Calculated properties

| compound | space group | theory | largest Pockels coefficient [pm/V] | largest n3r [pm/V] | largest n3r over the permittivity along the field [pm/V] |
|---|---|---|---|---|---|
| K2TiF6 (dipotassium hexafluorotitanate) | P63mc, no. 186 | r2SCAN | 0.62 | 2.04 | 0.29 |